Within DFT (PBEsol), rhombohedral KNbO3 is found to have a conventional cell volume (hexagonal axes, 15 atoms) of 192.5 Å³ and a volume per atom of 12.83 Å³.

Ta6PdPt in Pm-3 was studied in DFT (PBEsol), where its conventional cell volume (Z = 1) equals 135.4 Å³.

Within r2SCAN+rVV10, trigonal CoSb2Te5 in P3, no. 143 is found to have a conventional cell volume of 2352 Å³ and a number of formula units Z of 10.

Within r2SCAN meta-GGA, SrMg4Au2 in P42/mnm is found to have a conventional cell volume of 319.9 Å³ and a number of formula units Z of 2.

monoclinic CaMgFe4O6 in C2/m, no. 12 was studied in MACE-MPA-0 (machine-learned potential), where its conventional cell volume (24 atoms) equals 270.0 Å³ and its volume per atom equals 11.25 Å³.

Within r2SCAN+rVV10, trigonal K2PtC2 in P-3m1, no. 164 is found to have a conventional cell volume (5 atoms) of 116.4 Å³.

Within DFT (PBEsol), tetragonal WRuAg2 in I-4m2, no. 119 is found to have a conventional cell volume of 121.4 Å³ and a number of atoms in the cell of 8.

orthorhombic SrPdO3 in Pnma, no. 62 was studied in r2SCAN+rVV10, where its conventional cell volume equals 245.0 Å³ and its number of formula units Z equals 4.

rhombohedral CoAu2CdZn4 in R-3m, no. 166 was studied in MACE-MPA-0 (machine-learned potential), where its conventional cell volume (hexagonal axes) equals 372.5 Å³, its number of formula units Z equals 3 and its volume per atom equals 15.52 Å³.

Sr11(CN2)2N6 in P42/mnm was studied in r2SCAN meta-GGA, where its conventional cell volume (46 atoms) equals 914.0 Å³.

tetragonal SnCoPF in P4/mmm, no. 123 was studied in DFT (PBEsol), where its conventional cell volume equals 66.54 Å³, its number of formula units Z equals 1 and its volume per atom equals 16.64 Å³.

monoclinic Na4Cd3(CO3)4(OH)2 in P2_1/c, no. 14 was studied in r2SCAN+rVV10, where its conventional cell volume (Z = 2) equals 591.8 Å³.